| Compound | Symmetry | Method | Result |
|---|---|---|---|
| AlBF₂O₃Ra | P6₃/m | HSE06 hybrid DFT | calculated smallest direct band-gap energy Eg,dir 7.93 eV; calculated fundamental gap including spin–orbit effects 7.70 eV; calculated spin-orbit-corrected direct band-gap energy 7.86 eV |
| Ga₄La₂MgRh₃ | P4̄m2 | r2SCAN meta-GGA | Im ε_inter at ħω = 0.5 eV 98; Im ε_inter at ħω = 0.75 eV 55; Im ε_inter at ħω = 1 eV 38; Im ε_inter at ħω = 1.25 eV 27; Im ε_inter at ħω = 1.5 eV 20; Im ε_inter at ħω = 2 eV 15 |